At the G₀W₀@r2SCAN, with the vacuum from r2SCAN level, a (100) slab of double perovskite barium indium tantalate (remark: from the mean of two faces 2.0 eV apart) shows a surface ionisation energy by G0W0 of 6.32 eV and a surface electron affinity by G0W0 of -0.06 eV. According to band alignment in G0W0 (on r2SCAN's bands), a (10-14) slab of TlSmS2 (R-3m) (against: water) (remark: 4f levels left out) has a surface ionisation energy by G0W0 of 5.13 eV, a surface electron affinity by G0W0 of 2.39 eV, a margin for making hydrogen at pH 7 by G0W0 of 1.64 eV, a margin for making oxygen at pH 7 by G0W0 of -0.12 eV and a limiting margin for splitting neutral water by G0W0 of -0.12 eV.